## NiCu5 [P4/mmm]
MACE-MPA-0 (machine-learned potential) results
cell volume (6 atoms): 71.13 Å³
volume per atom: 11.86 Å³

## bismuth telluroiodide (BiTeI) [P3m1]
rVV10 results
unit cell volume (3 atoms): 117.3 Å³
volume per atom: 39.09 Å³